{"formula": "Zr₂P₃S", "sg": "P4mm", "xc": "r²SCAN", "energy above hull [meV/atom]": 37, "cohesive energy [eV/atom]": 5.32, "states at Fermi level [per eV per atom]": 0.18, "unenhanced Sommerfeld coefficient [mJ/(mol K²)]": 2.58, "density [g/cm³]": 5.01}
{"formula": "Co₅RhIr₄", "sg": "P-1", "xc": "r²SCAN", "energy above hull [meV/atom]": 73, "cohesive energy [eV/atom]": 5.69, "states at Fermi level [per eV per atom]": 0.76, "unenhanced Sommerfeld coefficient [mJ/(mol K²)]": 17.9, "density [g/cm³]": 15.33, "formation energy with spin-orbit coupling [eV/atom]": 0.058}